Calculated properties

BeP2Sn [No. 122]
functional: AMSET without the carriers' screening of phonons (r2SCAN's bands fitted to HSE06's, with spin-orbit coupling)
polar optical phonon (POP) fraction of intrinsic hole scattering at 900 K: 88 %
ratio of the maximum p-type power factor along the best axis to the worst-axis power factor at the same carrier concentration (AMSET, 900 K): 1.0
AMSET best-axis power factor S²σ at optimal hole doping at 900 K: 62.7 μW/(cm K²)
σ (p = 10¹⁹ cm⁻³, 900 K, AMSET): 68 S/cm
μ_h (p = 10¹⁹ cm⁻³, 900 K, AMSET): 42 cm² V⁻¹ s⁻¹

CoGePa [No. 62]
functional: AMSET without the carriers' screening of phonons (r2SCAN's bands fitted to HSE06's, with spin-orbit coupling)
polar optical phonon (POP) fraction of intrinsic hole scattering at 900 K: 93 %
ratio of the maximum p-type power factor along the best axis to the worst-axis power factor at the same carrier concentration (AMSET, 900 K): 2.6
AMSET best-axis power factor S²σ at optimal hole doping at 900 K: 64.7 μW/(cm K²)
σ (p = 10¹⁹ cm⁻³, 900 K, AMSET): 126 S/cm
μ_h (p = 10¹⁹ cm⁻³, 900 K, AMSET): 18 cm² V⁻¹ s⁻¹

BaS3Sn2 [No. 11]
functional: AMSET without the carriers' screening of phonons (r2SCAN's bands fitted to HSE06's, with spin-orbit coupling)
polar optical phonon (POP) fraction of intrinsic hole scattering at 900 K: 99 %
ratio of the maximum p-type power factor along the best axis to the worst-axis power factor at the same carrier concentration (AMSET, 900 K): 2.5
AMSET best-axis power factor S²σ at optimal hole doping at 900 K: 2.8 μW/(cm K²)
σ (p = 10¹⁹ cm⁻³, 900 K, AMSET): 6 S/cm
μ_h (p = 10¹⁹ cm⁻³, 900 K, AMSET): 4 cm² V⁻¹ s⁻¹

Na2ZnSiTe4 [I-42m]
functional: AMSET without the carriers' screening of phonons (r2SCAN's bands fitted to HSE06's, with spin-orbit coupling)
polar optical phonon (POP) fraction of intrinsic hole scattering at 900 K: 97 %
ratio of the maximum p-type power factor along the best axis to the worst-axis power factor at the same carrier concentration (AMSET, 900 K): 1.2
AMSET best-axis power factor S²σ at optimal hole doping at 900 K: 11.1 μW/(cm K²)
σ (p = 10¹⁹ cm⁻³, 900 K, AMSET): 8 S/cm
μ_h (p = 10¹⁹ cm⁻³, 900 K, AMSET): 5 cm² V⁻¹ s⁻¹